C3H2CuN7 in No. 14 / r²SCAN+rVV10 / in-plane conduction-band effective mass: 11 m_0 / me* (DOS): 7.2 m_0 / effective density of states at the conduction band edge at 300 K: 4.9e+20 cm^-3 / energy separation to the next conduction band: 0.00 eV / hole effective mass mh*: 16 m_0 / effective hole mass in the layer plane: 11 m_0
C10H8Ag3ClN2O4S2 in No. 15 / r²SCAN+rVV10 / in-plane conduction-band effective mass: 4.9 m_0 / me* (DOS): 5.8 m_0 / effective density of states at the conduction band edge at 300 K: 3.5e+20 cm^-3 / energy separation to the next conduction band: 0.00 eV / hole effective mass mh*: 2.4 m_0 / effective hole mass in the layer plane: 1.6 m_0
LiAgUTe3 in No. 63 / r²SCAN+rVV10 / in-plane conduction-band effective mass: 1.6 m_0 / me* (DOS): 2.5 m_0 / effective density of states at the conduction band edge at 300 K: 1e+20 cm^-3 / ΔE to next CB (same spin): 0.17 eV / hole effective mass mh*: 2.4 m_0 / effective hole mass in the layer plane: 1.6 m_0
C10H8Er2N4O14S in C2/c / r²SCAN+rVV10 / in-plane conduction-band effective mass: 6.0 m_0 / me* (DOS): 12 m_0 / effective density of states at the conduction band edge at 300 K: 1e+21 cm^-3 / energy separation to the next conduction band: 0.00 eV / hole effective mass mh*: 4.5 m_0 / effective hole mass in the layer plane: 3.1 m_0
NaUCl6 in C2/m / r²SCAN+rVV10 / in-plane conduction-band effective mass: 6.8 m_0 / me* (DOS): 4.4 m_0 / effective density of states at the conduction band edge at 300 K: 2.4e+20 cm^-3 / ΔE to next CB (same spin): 0.02 eV / ΔE from CBM to opposite-spin CBM: 0.28 eV / m*_DOS,h: 27 m_0
Sn2GeS4 in No. 14 / r²SCAN+rVV10 / in-plane conduction-band effective mass: 0.45 m_0 / me* (DOS): 0.68 m_0 / effective density of states at the conduction band edge at 300 K: 1.4e+19 cm^-3 / energy separation to the next conduction band: 0.42 eV / hole effective mass mh*: 1.6 m_0 / effective hole mass in the layer plane: 1.8 m_0
NpZrS4 in No. 12 / r²SCAN+rVV10 / in-plane conduction-band effective mass: 2.0 m_0 / me* (DOS): 2.3 m_0 / effective density of states at the conduction band edge at 300 K: 9e+19 cm^-3 / ΔE to next CB (same spin): 0.02 eV / hole effective mass mh*: 4.4 m_0 / effective hole mass in the layer plane: 3.5 m_0
BiSbCl in No. 12 / r²SCAN+rVV10 / in-plane conduction-band effective mass: 0.21 m_0 / me* (DOS): 0.41 m_0 / effective density of states at the conduction band edge at 300 K: 6.6e+18 cm^-3 / energy separation to the next conduction band: 0.75 eV / hole effective mass mh*: 0.28 m_0 / effective hole mass in the layer plane: 0.21 m_0
HgAu2Se2 in No. 12 / r²SCAN+rVV10 / in-plane conduction-band effective mass: 0.36 m_0 / me* (DOS): 1.4 m_0 / effective density of states at the conduction band edge at 300 K: 4e+19 cm^-3 / energy separation to the next conduction band: 0.30 eV / hole effective mass mh*: 0.42 m_0 / effective hole mass in the layer plane: 0.44 m_0
AgHgBr3 in No. 36 / r²SCAN+rVV10 / in-plane conduction-band effective mass: 0.37 m_0 / me* (DOS): 0.37 m_0 / effective density of states at the conduction band edge at 300 K: 5.5e+18 cm^-3 / energy separation to the next conduction band: 0.99 eV / hole effective mass mh*: 1.9 m_0 / effective hole mass in the layer plane: 2.2 m_0
C4H3CuI2N2 in P21/c / r²SCAN+rVV10 / in-plane conduction-band effective mass: 2.8 m_0 / me* (DOS): 6.4 m_0 / effective density of states at the conduction band edge at 300 K: 4.1e+20 cm^-3 / energy separation to the next conduction band: 0.00 eV / hole effective mass mh*: 4.8 m_0 / effective hole mass in the layer plane: 4.6 m_0
C7H6AgN5 in No. 14 / r²SCAN+rVV10 / in-plane conduction-band effective mass: 2.5 m_0 / me* (DOS): 1.9 m_0 / effective density of states at the conduction band edge at 300 K: 6.8e+19 cm^-3 / energy separation to the next conduction band: 0.08 eV / hole effective mass mh*: 12 m_0 / effective hole mass in the layer plane: 25 m_0
CdMn2Br6 in No. 12 / r²SCAN+U+rVV10 / in-plane conduction-band effective mass: 0.40 m_0 / me* (DOS): 0.41 m_0 / effective density of states at the conduction band edge at 300 K: 6.5e+18 cm^-3 / ΔE to next CB (same spin): 0.25 eV / hole effective mass mh*: 1.9 m_0 / effective hole mass in the layer plane: 1.3 m_0
NaReCl6 in C2/m / r²SCAN+rVV10 / in-plane conduction-band effective mass: 7.4 m_0 / me* (DOS): 9.8 m_0 / effective density of states at the conduction band edge at 300 K: 7.6e+20 cm^-3 / ΔE to next CB (same spin): 0.70 eV / hole effective mass mh*: 5.9 m_0 / effective hole mass in the layer plane: 5.2 m_0
PbMgGe2Cl8 in No. 2 / r²SCAN+rVV10 / in-plane conduction-band effective mass: 1.3 m_0 / me* (DOS): 1.7 m_0 / effective density of states at the conduction band edge at 300 K: 5.7e+19 cm^-3 / energy separation to the next conduction band: 0.17 eV / hole effective mass mh*: 2.2 m_0 / effective hole mass in the layer plane: 2.8 m_0
MnN2Br2 in No. 12 / r²SCAN+rVV10 / in-plane conduction-band effective mass: 3.7 m_0 / me* (DOS): 11 m_0 / effective density of states at the conduction band edge at 300 K: 8.7e+20 cm^-3 / ΔE to next CB (same spin): 0.00 eV / hole effective mass mh*: 2.6 m_0 / effective hole mass in the layer plane: 1.7 m_0
dysprosium(III) bromide in No. 12 / r²SCAN+rVV10 / in-plane conduction-band effective mass: 0.93 m_0 / me* (DOS): 1.3 m_0 / effective density of states at the conduction band edge at 300 K: 3.6e+19 cm^-3 / energy separation to the next conduction band: 0.20 eV / hole effective mass mh*: 1.7 m_0 / effective hole mass in the layer plane: 4.2 m_0
Nb2SiSe4 in No. 14 / r²SCAN+rVV10 / in-plane conduction-band effective mass: 0.41 m_0 / me* (DOS): 1.0 m_0 / effective density of states at the conduction band edge at 300 K: 2.6e+19 cm^-3 / energy separation to the next conduction band: 0.04 eV / hole effective mass mh*: 0.85 m_0 / effective hole mass in the layer plane: 0.62 m_0
TbBrCl2 in No. 12 / r²SCAN+rVV10 / in-plane conduction-band effective mass: 1.0 m_0 / me* (DOS): 1.2 m_0 / effective density of states at the conduction band edge at 300 K: 3.1e+19 cm^-3 / energy separation to the next conduction band: 0.37 eV / hole effective mass mh*: 1.5 m_0 / effective hole mass in the layer plane: 2.1 m_0
C7H7CuNO6 in C2/c / r²SCAN+rVV10 / in-plane conduction-band effective mass: 5.6 m_0 / me* (DOS): 2.5 m_0 / effective density of states at the conduction band edge at 300 K: 1e+20 cm^-3 / ΔE to next CB (same spin): 0.06 eV / ΔE from CBM to opposite-spin CBM: 1.08 eV / hole effective mass mh*: 13 m_0